Calculated properties

Li₈TaNb₇O₂₄ [R3, no. 146], N_O center by r2SCAN, against HSE06's band edges → defect capture barrier E_b (classical) 0.94 eV, acceptor-related emission peak energy 1.99 eV